DFT results

[DFT (PBEsol)] ordered Ga0.5Al0.5N [P4/mmm]: unit-cell volume = 35.46 Å³, number of atoms in the cell = 4, volume per atom = 8.866 Å³
[r2SCAN+U] MnTcI3Br3 [P1]: unit cell volume = 283.6 Å³, number of formula units Z = 1, volume per atom = 35.45 Å³
[DFT (PBEsol)] In3BN2P2 [P3m1]: unit cell volume = 134.4 Å³, number of formula units Z = 1, volume per atom = 16.79 Å³
[PBE+U] Cs4Fe3HgF12 [R-3m]: unit-cell volume (hexagonal axes, Z = 3) = 1215 Å³
[PET-OMat-S (machine-learned potential)] SnGeSi8 [Cm]: unit cell volume = 439.6 Å³, number of formula units Z = 2
[r2SCAN+D3(BJ)] thortveitite-type Lu2Si2O7: cell volume V (22 atoms) = 273.8 Å³
[PBE+D3(BJ)] Sc2TeSe [P3m1]: cell volume = 286.3 Å³, number of formula units Z = 3
[r2SCAN+D3(BJ)] AsS2 [P21]: unit cell volume = 546.0 Å³, number of formula units Z = 8
[GFN1-xTB (tight binding)] CaIrO3-type Ga2O3: unit cell volume = 205.7 Å³, number of atoms in the cell = 20
[DFT (r2SCAN)] Ru2Pt [C2/m]: cell volume (12 atoms) = 169.8 Å³
[MACE-MPA-0 (machine-learned potential)] CuRuCo4Ni4 [P2/m]: unit cell volume (Z = 1) = 114.4 Å³
[DFT (PBE)] TaB [Pnma]: unit-cell volume = 90.96 Å³, number of atoms in the cell = 8
[DFT (r2SCAN)] HfP2S6 [Fdd2]: unit cell volume = 1997 Å³, number of formula units Z = 8
[DFT (PBEsol)] In3Ga2P5 [I-4m2]: unit cell volume = 463.6 Å³, number of atoms in the cell = 20, volume per atom = 23.18 Å³
[PET-OMAD-S (machine-learned potential)] Mg3ZnO4 [P-6m2]: cell volume = 89.21 Å³, number of formula units Z = 1
[r2SCAN+U] TlCuF6 [R-3]: volume of the conventional unit cell (hexagonal axes) = 308.6 Å³, number of formula units Z = 3
[PET-OMat-S (machine-learned potential)] Cs2Se [Fm-3m]: volume of the conventional unit cell (Z = 4) = 618.5 Å³, volume per atom = 51.54 Å³
[r2SCAN+rVV10] Ag2PdF6 [P-31m]: cell volume = 125.4 Å³, number of formula units Z = 1, volume per atom = 13.93 Å³
[DFT (r2SCAN)] AlGe [Imm2]: volume of the unit cell (4 atoms) = 86.56 Å³, volume per atom = 21.64 Å³
[PBEsol+D3(BJ)] Sr2CaMgO4 [I-4m2]: cell volume V = 225.1 Å³, number of formula units Z = 2, volume per atom = 14.07 Å³
[DFT (r2SCAN)] Pt3Si2 [Cmcm]: unit-cell volume (20 atoms) = 299.8 Å³
[DFT (r2SCAN)] Fe2Ni [P-3m1]: unit cell volume (Z = 1) = 34.59 Å³
[LAK] face-centered cubic Pd: unit cell volume = 65.31 Å³, number of atoms in the cell = 4
[HSE06+D3(BJ)] ZnPbBr4 [P2/m]: unit-cell volume = 174.2 Å³, number of formula units Z = 1
[hybrid DFT (HSE06)] MgNiBO4 [Pnma]: cell volume V = 247.0 Å³, number of atoms in the cell = 28, volume per atom = 8.820 Å³
[DFT (PBE)] HfZrSe4 [P-4m2]: volume of the unit cell = 144.5 Å³, number of formula units Z = 1
[DFT (PBE)] MgAuIn [P-62m]: unit-cell volume = 188.0 Å³, number of formula units Z = 3
[MACE-MPA-0 (machine-learned potential)] LaMnNP [P4/nmm]: cell volume V (8 atoms) = 117.4 Å³, volume per atom = 14.68 Å³
[r2SCAN+rVV10] ZnIn2SnO6 [Pcca]: volume of the unit cell = 981.6 Å³, number of atoms in the cell = 80
[DFT (r2SCAN)] Pb7S5SeTe [R3m]: unit cell volume (hexagonal axes, 42 atoms) = 1181 Å³
[DFT (r2SCAN)] Na2FeO2(OH) [Cc]: cell volume (28 atoms) = 348.0 Å³
[DFT (r2SCAN)] CaRhGa4 [Pmma]: conventional cell volume = 216.7 Å³, number of formula units Z = 2